First-principles data

Ba$_2$Ge (#62), native Ba interstitial, under the most favorable growth conditions for the defect by r²SCAN with HSE06 band edges (remark: further charges may be stable) → defect formation energy at the valence band maximum (q = +2) 1.30 eV, defect formation energy at the valence band maximum (q = +1) 1.60 eV, defect formation energy at the valence band maximum (q = 0) 1.90 eV
GaIn$_2$Cu$_3$Se$_6$ (#5), In monovacancy, at (0, 0.5, 0) on Wyckoff site 2a, growth optimized to form this defect by r²SCAN with HSE06 band edges (remark: further charges may be stable) → defect formation energy at the valence band maximum (q = +1) 2.46 eV, defect formation energy at the valence band maximum (q = -1) 2.59 eV, defect formation energy at the valence band maximum (q = -2) 2.89 eV, defect formation energy at the valence band maximum (q = -3) 3.48 eV
Ti$_4$Ag$_2$O$_9$ (#12), substitutional Co on the Ti site, Wyckoff position 4i (0.3, 0, 0.61), chemical potentials set by the decomposition products by r²SCAN with HSE06 band edges → defect formation energy at the valence band maximum (q = +1) 0.42 eV, defect formation energy at the valence band maximum (q = 0) 0.89 eV, defect formation energy at the valence band maximum (q = -1) 1.77 eV, defect formation energy at the valence band maximum (q = -2) 3.24 eV, defect formation energy at the valence band maximum (q = -3) 6.87 eV
ScYO$_3$ (#185), substitutional Co on the Sc site, under the most favorable growth conditions for the defect by r²SCAN with HSE06 band edges → defect formation energy at the valence band maximum (q = +2) -1.32 eV, defect formation energy at the valence band maximum (q = +1) -0.64 eV, defect formation energy at the valence band maximum (q = 0) 0.64 eV, defect formation energy at the valence band maximum (q = -1) 2.86 eV, defect formation energy at the valence band maximum (q = -2) 7.47 eV